DFT results

MgAu6Ga in P4/mmm / r2SCAN / intraband plasma frequency 7.12 eV / RMS Fermi velocity 10.1 ×10⁵ m/s / resistivity–mean free path product (ρλ) 10.1 ×10⁻¹⁶ Ω m² / minimum plasma frequency 7.08 eV / maximum plasma frequency 7.13 eV / resistivity × MFP along the best axis 9.99 ×10⁻¹⁶ Ω m²
AcAl2 in P6/mmm / r2SCAN / intraband plasma frequency 3.78 eV / RMS Fermi velocity 5.35 ×10⁵ m/s / resistivity–mean free path product (ρλ) 19.3 ×10⁻¹⁶ Ω m² / minimum plasma frequency 3.30 eV / maximum plasma frequency 4.00 eV / resistivity × MFP along the best axis 17.3 ×10⁻¹⁶ Ω m²
LaPdSiN in P4/nmm / r2SCAN / intraband plasma frequency 3.92 eV / RMS Fermi velocity 4.81 ×10⁵ m/s / resistivity–mean free path product (ρλ) 16.6 ×10⁻¹⁶ Ω m² / minimum plasma frequency 3.52 eV / maximum plasma frequency 4.11 eV / resistivity × MFP along the best axis 14.9 ×10⁻¹⁶ Ω m²
TiGaAl4 in Cmc21 / r2SCAN / intraband plasma frequency 3.85 eV / RMS Fermi velocity 4.35 ×10⁵ m/s / resistivity–mean free path product (ρλ) 15.3 ×10⁻¹⁶ Ω m² / minimum plasma frequency 3.33 eV / maximum plasma frequency 4.28 eV / resistivity × MFP along the best axis 12.7 ×10⁻¹⁶ Ω m²